Rh₃CuAl₄ [P4/mmm]
functional: DFT-PBEsol
conventional cell volume (8 atoms): 104.6 Å³

In₃GaSbAs₃ [P3m1]
functional: DFT-HSE06
conventional cell volume (8 atoms): 229.5 Å³

CuNiRhF₆ [P4₂nm]
functional: r2SCAN+U
conventional cell volume: 212.6 Å³
number of atoms in the cell: 18

indium sulfide [Cm]
functional: rVV10
conventional cell volume: 236.3 Å³
number of formula units Z: 2

Mo₃Zn₂N [P4₁32]
functional: revTPSS
conventional cell volume: 307.2 Å³
number of formula units Z: 4

CePt₂B [P6₂22]
functional: DFT-r2SCAN
conventional cell volume (Z = 3): 207.5 Å³

LiGaSnSe₄ [I-4]
functional: DFT-HSE06
conventional cell volume: 376.6 Å³
number of formula units Z: 2

NaLi₃ [Fm-3m]
functional: PET-OMAD-S (machine-learned potential)
conventional cell volume: 388.9 Å³
number of atoms in the cell: 16

SrSnO [P2₁/m]
functional: DFT-r2SCAN
conventional cell volume: 1163 Å³
number of formula units Z: 16

Li₇P [Fm-3m]
functional: DFT-r2SCAN
conventional cell volume: 529.0 Å³
number of formula units Z: 4
volume per atom: 16.53 Å³

Cs₂Hg₂F₇ [P-1]
functional: DFT-r2SCAN
conventional cell volume: 226.8 Å³
number of formula units Z: 1
volume per atom: 20.62 Å³

In₂Al₂GaAs₄Sb [Cm]
functional: DFT-r2SCAN
conventional cell volume (20 atoms): 524.4 Å³

Ca₇(CN₂)₃F₈ [R-3m]
functional: r2SCANh
conventional cell volume (hexagonal axes, 72 atoms): 1008 Å³
volume per atom: 14.00 Å³

δ-tungsten mononitride
functional: DFT (LDA)
conventional cell volume (2 atoms): 19.68 Å³

CuTaMoO₆ [P2₁]
functional: DFT-r2SCAN
conventional cell volume (18 atoms): 213.1 Å³

Ho₂RhGe₂ [C2/m]
functional: DFT-r2SCAN
conventional cell volume (20 atoms): 403.8 Å³

ZrTiRe₄ [P6₃mc]
functional: DFT-r2SCAN
conventional cell volume (12 atoms): 201.1 Å³

Cs₂PbCdBr₃Cl₃ [Pmmm]
functional: DFT-r2SCAN
conventional cell volume: 353.2 Å³
number of formula units Z: 1

wurtzite GaN [P63mc]
functional: B3LYP
conventional cell volume (Z = 2): 46.72 Å³
volume per atom: 11.68 Å³

In₆WO₁₂ [R-3]
functional: DFT-r2SCAN
conventional cell volume (hexagonal axes, 57 atoms): 706.7 Å³

Ta₃VS₁₀ [Pmm2]
functional: DFT-PBE
conventional cell volume: 309.5 Å³
number of formula units Z: 1

1T-SnSSe
functional: PET-OMat-S+D3(BJ) (machine-learned potential)
conventional cell volume (3 atoms): 72.76 Å³

Cs₂SnBrClI₄ [I4mm]
functional: DFT-PBEsol
conventional cell volume: 724.5 Å³
number of formula units Z: 2

ZnNiH₃ [Pm-3m]
functional: r2SCAN+rVV10
conventional cell volume (5 atoms): 34.97 Å³

Sc₃Ru₂Ir [P4/mmm]
functional: DFT-r2SCAN
conventional cell volume: 98.52 Å³
number of formula units Z: 1

Mn₂Te₃ [P6₃/mcm]
functional: MACE-MPA-0 (machine-learned potential)
conventional cell volume: 247.6 Å³
number of atoms in the cell: 10

RaSrLaI₇ [C2/m]
functional: r2SCAN+rVV10
conventional cell volume: 2984 Å³
number of atoms in the cell: 40
volume per atom: 74.60 Å³

ScAlN₂ [R3m]
functional: DFT-PBEsol
conventional cell volume (hexagonal axes): 147.9 Å³
number of formula units Z: 3

GaAlN2 [R3m]
functional: rev-vdW-DF2
conventional cell volume (hexagonal axes): 134.0 Å³
number of formula units Z: 3

MnFeCoAs [F-43m]
functional: DFT-PBE
conventional cell volume (Z = 4): 188.2 Å³

Co4Pd5In [P4/mmm]
functional: MACE-MPA-0 (machine-learned potential)
conventional cell volume: 143.9 Å³
number of formula units Z: 1
volume per atom: 14.39 Å³

Ni₁₅RhSi₈O₃₂ [P-1]
functional: DFT-HSE06
conventional cell volume: 525.3 Å³
number of atoms in the cell: 56